Calculated properties

| Crystal | Space group | Method | Remark | Result |
|---|---|---|---|---|
| MnCoP8 | C2/c | r2SCAN meta-GGA | - | total magnetic moment 0.00 μB/formula unit |
| monoclinic Mo2WTe2O15 | No. 9 | r2SCAN meta-GGA | - | net moment 0.00 μB/formula unit |
| cubic RhPo2 | No. 205 | r2SCAN meta-GGA | - | magnetic moment 0.00 μB/formula unit |
| monoclinic BiGdO4 | No. 15 | r2SCAN meta-GGA | - | magnetic moment 0.00 μB/formula unit |
| orthorhombic Co6Hf5Mg | No. 71 | r2SCAN meta-GGA | - | magnetic moment per formula unit 4.22 μB |
| CsGaOI2 | Pbcm | r2SCAN meta-GGA | - | magnetic moment per formula unit 0.00 μB |
| orthorhombic HgErRbTe3 | No. 63 | HSE06+D3 | 4f moments left out | total spin moment per formula unit 0.00 μB |
| tetragonal AgYSe2 | No. 141 | HSEsol | - | net magnetic moment 0.00 μB per formula unit |
| cubic In6PtGe2O9 | No. 225 | r2SCAN meta-GGA | - | total spin moment 0.00 μB/formula unit |
| monoclinic TlMoOI4 | No. 5 | HISS | not the ground state | net moment 1.00 μB/formula unit |
| TiVO4 | Imm2 | vdW-DF | - | magnetic moment 1.00 μB/formula unit |
| C54 titanium digermanide | No. 70 | r2SCAN+rVV10 | - | total magnetic moment per formula unit 0.00 μB |
| monoclinic Ni5Pt2Co2 | No. 12 | r2SCAN+rVV10 | - | total magnetic moment per formula unit 8.48 μB |
| monoclinic InSbS4 | No. 10 | rev-vdW-DF2 | - | total spin moment 0.00 μB per formula unit |
| hexagonal MnMg6As2 | No. 189 | HSE06 hybrid DFT | another spin order may be lower | total spin moment 4.19 μB per formula unit |
| tetragonal Pd9Fe2Mn | No. 123 | LDA (VWN) | - | magnetic moment 13.08 μB/formula unit |
| tetragonal Pd5Fe | No. 123 | HSE06 hybrid DFT | another spin order may be lower | magnetic moment 5.04 μB/formula unit |
| cubic WV | No. 221 | r2SCAN meta-GGA | - | total magnetic moment per formula unit 0.00 μB |
| orthorhombic Ni5Mn2 | No. 71 | optB88-vdW | another spin order may be lower | magnetic moment 9.94 μB/formula unit |
| MoVTi2Se8 | P2/m | r2SCAN meta-GGA | another spin order may be lower | net moment per formula unit 2.49 μB |
| monoclinic aluminum selenide | No. 9 | r2SCAN meta-GGA | - | net magnetic moment 0.00 μB per formula unit |
| orthorhombic cesium strontium bromide | No. 62 | r2SCAN meta-GGA | - | total magnetic moment per formula unit 0.00 μB |
| orthorhombic CuPd2Ni2 | No. 63 | PBEsol+SOC | another spin order may be lower | net moment 1.75 μB/formula unit |
| tetragonal CoFe6Si | No. 123 | r2SCAN meta-GGA | - | magnetic moment 16.34 μB/formula unit |